Calculated properties

| Compound | Symmetry | Method | Remark | Result |
|---|---|---|---|---|
| Cd2ZnS2Te | P3m1 | DFT-LDA | - | cell volume 149.4 Å³; number of formula units Z 1 |
| SrBaO4 | C2/m | WC | - | unit cell volume 180.3 Å³; number of formula units Z 2; volume per atom 15.02 Å³ |
| tetragonal BaO2 | I4/mmm | DFT (PBEsol) | - | conventional cell volume (6 atoms) 96.14 Å³; volume per atom 16.02 Å³ |
| ordered GaTe0.25Se0.5S0.25 | R3m | PET-OMat-S+D3(BJ) (machine-learned potential) | - | cell volume V (hexagonal axes, 24 atoms) 598.2 Å³; volume per atom 24.93 Å³ |
| Ba3Hf2O7 | I4/mmm | r2SCAN+rVV10 | - | cell volume V 376.1 Å³; number of atoms in the cell 24 |
| PtPd6Cd | P4/mmm | PET-OMat-S (machine-learned potential) | - | volume of the unit cell 126.7 Å³; number of formula units Z 1; volume per atom 15.84 Å³ |
| NbMoF6 | P4/mmm | DFT (PBEsol) | doubtful | cell volume (Z = 1) 134.8 Å³ |
| CaRu2As2 | I4/mmm | r2SCAN meta-GGA | - | unit cell volume (10 atoms) 181.0 Å³ |
| rock-salt InTe | - | r2SCAN+rVV10 | - | unit cell volume (8 atoms) 238.1 Å³; volume per atom 29.76 Å³ |
| Ti3MoRu2 | P4/mmm | SevenNet-0 (machine-learned potential) | - | unit cell volume (Z = 1) 90.49 Å³; volume per atom 15.08 Å³ |
| Ga4SnO8 | C2/m | r2SCANh | - | conventional cell volume 297.7 Å³; number of atoms in the cell 26 |
| Sc2SbS | R-3m | HSE06 hybrid DFT | - | unit cell volume (hexagonal axes, 12 atoms) 252.8 Å³ |